Simulation summary

crystal & space group & theory & molar heat capacity at constant volume at 50 K [J/(mol K)] & molar heat capacity at constant volume at 100 K [J/(mol K)] & molar heat capacity at constant volume at 200 K [J/(mol K)] & molar heat capacity at constant volume at 298 K [J/(mol K)] & molar heat capacity at constant volume at 600 K [J/(mol K)] & molar heat capacity at constant volume at 1000 K [J/(mol K)] \\
\hline
weberite-type Gd3NbO7 & C2221 & DFT-r2SCAN & 43 & 102 & 183 & 221 & 258 & 268 \\
MgHf3N4 & Pm-3m & DFT-r2SCAN & 24.0 & 63.2 & 120.8 & 153.6 & 185.6 & 194.4 \\
BaDyFe4O7 & P1 & r2SCAN+U & 65 & 136 & 225 & 268 & 307 & 318 \\
Sr2Mn2SnO8 & C2/m & r2SCAN+U & 31 & 92 & 192 & 247 & 300 & 316 \\
Bi13O20 & I23 & DFT-r2SCAN & 234 & 412 & 614 & 706 & 789 & 808 \\
C4H9NaO7 & P-1 & r2SCAN+rVV10 & 52 & 116 & 191 & 246 & 351 & 418 \\
half-Heusler ZrCoBi & - & DFT-r2SCAN & 20.7 & 48.0 & 66.0 & 70.8 & 73.8 & 74.4 \\
Ba6Ru3O14 & P3 & DFT-r2SCAN & 147 & 283 & 419 & 483 & 545 & 564 \\